r2SCAN+rVV10 predicts that MgGeSb₂ [I4̄2d, #122] has a mean onsite force constant of the magnesium atoms of 81 N/m, a mean onsite force constant of the germanium atoms of 150 N/m and a mean onsite force constant of the antimony atoms of 126 N/m. r2SCAN+U predicts that PtNiZnO₄ [Imma, #74] has a mean onsite force constant of the zinc atoms of 152 N/m, a mean onsite force constant of the nickel atoms of 231 N/m, a mean onsite force constant of the platinum atoms of 704 N/m and a mean onsite force constant of the oxygen atoms of 242 N/m. r2SCAN+rVV10 predicts that Bi₂Ca₂Sr₂O [I4/mmm, #139] has a mean onsite force constant of the strontium atoms of 62 N/m, a mean onsite force constant of the calcium atoms of 89 N/m, a mean onsite force constant of the bismuth atoms of 78 N/m and a mean onsite force constant of the oxygen atoms of 77 N/m. r2SCAN+rVV10 gives Mg3Al2Se6 [R3] a mean onsite force constant of the magnesium atoms of 105 N/m, a mean onsite force constant of the aluminum atoms of 165 N/m and a mean onsite force constant of the selenium atoms of 125 N/m. r²SCAN predicts that Gd3CuGeS7 [P63] has a mean onsite force constant of the gadolinium atoms of 112 N/m, a mean onsite force constant of the copper atoms of 109 N/m, a mean onsite force constant of the germanium atoms of 272 N/m and a mean onsite force constant of the sulfur atoms of 131 N/m. r²SCAN gives CaMnGe [P4/nmm] a mean onsite force constant of the calcium atoms of 70 N/m, a mean onsite force constant of the manganese atoms of 100 N/m and a mean onsite force constant of the germanium atoms of 106 N/m. r²SCAN predicts that SrAuScS3 [P21/m] has a mean onsite force constant of the strontium atoms of 71 N/m, a mean onsite force constant of the gold atoms of 160 N/m, a mean onsite force constant of the scandium atoms of 117 N/m and a mean onsite force constant of the sulfur atoms of 105 N/m. r²SCAN gives Cd₂BiAg₃O₆ [C2/m, #12] a mean onsite force constant of the silver atoms of 124 N/m, a mean onsite force constant of the bismuth atoms of 419 N/m, a mean onsite force constant of the cadmium atoms of 142 N/m and a mean onsite force constant of the oxygen atoms of 168 N/m. r²SCAN gives WMg₂AgO₆ [P1, #1] a mean onsite force constant of the silver atoms of 157 N/m, a mean onsite force constant of the magnesium atoms of 149 N/m, a mean onsite force constant of the tungsten atoms of 587 N/m and a mean onsite force constant of the oxygen atoms of 211 N/m. r²SCAN predicts that LaPdTl [P-62m] has a mean onsite force constant of the lanthanum atoms of 74 N/m, a mean onsite force constant of the palladium atoms of 53 N/m and a mean onsite force constant of the thallium atoms of 76 N/m. r²SCAN gives K₂ZrI₆O₁₈ [R3̄, #148] a mean onsite force constant of the potassium atoms of 28 N/m, a mean onsite force constant of the zirconium atoms of 344 N/m, a mean onsite force constant of the iodine atoms of 591 N/m and a mean onsite force constant of the oxygen atoms of 213 N/m. r2SCAN+U predicts that FeYF₅ [C2/c, #15] has a mean onsite force constant of the yttrium atoms of 271 N/m, a mean onsite force constant of the iron atoms of 203 N/m and a mean onsite force constant of the fluorine atoms of 105 N/m. r²SCAN predicts that Sr2Mn3Sb2O2 [I4/mmm] has a mean onsite force constant of the strontium atoms of 83 N/m, a mean onsite force constant of the manganese atoms of 106 N/m, a mean onsite force constant of the antimony atoms of 122 N/m and a mean onsite force constant of the oxygen atoms of 87 N/m. r2SCAN+U predicts that CoNa₂Cl₄ [Pnma, #62] has a mean onsite force constant of the sodium atoms of 33 N/m, a mean onsite force constant of the cobalt atoms of 154 N/m and a mean onsite force constant of the chlorine atoms of 65 N/m. r2SCAN+U predicts that WGa₂MnO₈ [Cmmm, #65] has a mean onsite force constant of the manganese atoms of 419 N/m, a mean onsite force constant of the gallium atoms of 263 N/m, a mean onsite force constant of the tungsten atoms of 564 N/m and a mean onsite force constant of the oxygen atoms of 250 N/m. r²SCAN predicts that Sr₂TeF₂ [I4/mmm, #139] has a mean onsite force constant of the strontium atoms of 95 N/m, a mean onsite force constant of the tellurium atoms of 58 N/m and a mean onsite force constant of the fluorine atoms of 73 N/m.